Computed values

Ba2SrNb2As4 (space group P2_1/c, No. 14)
functional: r²SCAN
volume of the conventional unit cell (Z = 2): 522.9 Å³

Hf2TiMoSi8 (space group P2, No. 3)
functional: SevenNet-0 (machine-learned potential)
unit-cell volume (12 atoms): 179.8 Å³
volume per atom: 14.98 Å³

ordered Hf0.25Ti0.25Zr0.5S2 (space group C2, No. 5)
functional: r2SCAN+D3(BJ)
volume of the conventional unit cell (24 atoms): 519.9 Å³

ZrTa2VSi2 (space group Cm)
functional: PBEsol
unit-cell volume: 189.7 Å³
number of atoms in the cell: 12

TeP2O6F2 (space group P-3, No. 147)
functional: HSE06+D3
unit-cell volume: 160.3 Å³
number of formula units Z: 1

ScAl2N3 (space group P3m1, No. 156)
functional: PBE
volume of the unit cell: 71.56 Å³
number of formula units Z: 1
volume per atom: 11.93 Å³

Y10Ga2TeS7 (space group Pm, No. 6)
functional: PBEsol
unit cell volume: 441.2 Å³
number of formula units Z: 1
volume per atom: 22.06 Å³

BaCdO2 (space group P4/mmm, No. 123)
functional: PET-OMAD-S (machine-learned potential)
cell volume (Z = 1): 68.96 Å³
volume per atom: 17.24 Å³

GaCr2AsO8 (space group Imm2, No. 44)
functional: r²SCAN
unit-cell volume: 227.0 Å³
number of atoms in the cell: 24

Y2Fe2CSi2 (space group C2/m, No. 12)
functional: r2SCAN+SOC
unit-cell volume (Z = 2): 214.2 Å³

TaW3Se6Te2 (space group P-6m2, No. 187)
functional: r2SCAN+D3(BJ)
conventional cell volume (Z = 1): 262.7 Å³

Cr3Si-type V3Ni
functional: r²SCAN
volume of the conventional unit cell (8 atoms): 99.92 Å³
volume per atom: 12.49 Å³

SrLaAlO4 (space group I4mm, No. 107)
functional: LDA+U
conventional cell volume (Z = 2): 170.8 Å³
volume per atom: 12.20 Å³

Ta3Nb2B6 (space group Cmmm, No. 65)
functional: r²SCAN
unit cell volume: 235.4 Å³
number of formula units Z: 2

LaIr3Si2 (space group P6/mmm, No. 191)
functional: r²SCAN
cell volume (6 atoms): 100.8 Å³

rhombohedral double perovskite Ba2BiTaO6
functional: HSE06
unit-cell volume (hexagonal axes): 470.7 Å³
number of formula units Z: 3